## C11H19NO4 (P1)
r2SCAN+rVV10 shifted to the HSE06 gap results
refractive index n at 49° from [100] (λ = 589 nm): 1.53
n (λ = 589 nm, E at 16° to c): 1.61
589 nm refractive index along an indicatrix axis inclined at 41° to b: 1.63

## ZnPdPt2O6 (Cmmm), holes
r2SCAN + SOC results
remark: The undoped crystal's own electrons and holes change the coefficient by 10 μV/K or more up to 10¹⁹ per cm³ at 900 K, and the second set's often at heavier doping and lower temperature too. Those values hang on the gap, and on giving electrons and holes the same relaxation time. r2SCAN usually makes a gap too narrow. HSE06 gives these bands a gap of 2.18 eV
maximum power factor divided by relaxation time at 300 K: 22 ×10¹⁰ W/(m K² s)
maximum power factor divided by relaxation time at 600 K: 37 ×10¹⁰ W/(m K² s)
maximum power factor divided by relaxation time at 900 K: 46 ×10¹⁰ W/(m K² s)

## YTiSi(1 0 0) surface (P4/nmm), outermost layer YTiSi, subsurface YTiSi
r2SCAN results
electron work function: 3.51 eV

## BaCaAu4 (P6/mmm)
r2SCAN results
main component Vzz of the EFG tensor at Ba: -3.52 ×10²¹ V/m²
electric field gradient asymmetry η at the barium nucleus: 0.00
magnitude of the Ba quadrupole coupling constant: 20.1 MHz
highest Ba NQR frequency: 10.1 MHz
main component Vzz of the EFG tensor at Ca: 1.24 ×10²¹ V/m²
electric field gradient asymmetry η at the calcium nucleus: 0.00

## Hf6N (P-31m)
PBEsol results
magnetic moment: 0.00 μB/atom

## MnP-type ZrTe (Pnma)
PBEsol + SOC results
plasma frequency: 2.2 eV
rms Fermi velocity √⟨v_F²⟩: 0.31 ×10⁶ m/s
ħω_ln: 14 meV
Allen–Dynes root-mean-square phonon frequency ω2: 17 meV
λ⟨ω²⟩: 86 meV²
phonon energy at 50% of the integrated e-ph coupling strength λ: 15 meV

## hcp praseodymium (P6_3/mmc)
r2SCAN results
distance to the convex hull: 26 meV atom⁻¹
D_calc: 6.25 g/cc
experimental value: Pr (α, P63/mmc): density 6.769 g/cm³ (298 K)

## Sr4SbBr5 (Immm)
r2SCAN+rVV10 results
occupation n_5s per Sb atom: 1.8
Sb 5s-band center vs. VBM (occupied states): -7.68 eV
occupation n_5p per Sb atom: 5.1
Sb 5p-band center vs. VBM (occupied states): -0.68 eV
occupation n_4p per Br atom: 5.8
Br 4p-band center vs. VBM (occupied states): -4.10 eV

## Sr19In8N7(1 1 1) surface (Fm-3m)
RPBE results
remark: on the Sr2In side of (111), next to In and Sr
DFT-RPBE N2 dissociation barrier relative to the adsorbed molecule: 1.97 eV
RPBE activation energy for N2 dissociation from the gas phase: 1.57 eV
ETS for N2 dissociation in RPBE: 1.575 eV

## LaRuAsN (P4/nmm)
r2SCAN results
Fermi-level DOS projected onto La 5d orbitals (per eV per La atom): 0.33
Fermi-level DOS projected onto La 4f orbitals (per eV per La atom): 0.072
Fermi-level DOS projected onto Ru 4d orbitals (per eV per Ru atom): 0.52
Fermi-level DOS projected onto As 4s orbitals (per eV per As atom): 0.040
Fermi-level DOS projected onto As 4p orbitals (per eV per As atom): 0.088
Fermi-level DOS projected onto N 2p orbitals (per eV per N atom): 0.11

## MgZnO2 (Pmmn), +3% equibiaxial strain in (100)
HSE06 results
calculated bandgap energy: 3.88 eV
experimental value: Mg0.5Zn0.5O (alloy): band gap 4.5 eV (film, metastable solid solution)

## junction between AlxGa1−xN (x = 0.5625) and InxAl1−xN (x = 0.125), strained to Al0.5Ga0.5N (10−10)
HSE06 + SOC results
conduction-band edge of In0.125Al0.875N above that of Al0.5625Ga0.4375N: -0.099 eV
calculated band gap Eg of Al0.5625Ga0.4375N: 4.458 eV
calculated band gap Eg of In0.125Al0.875N: 4.422 eV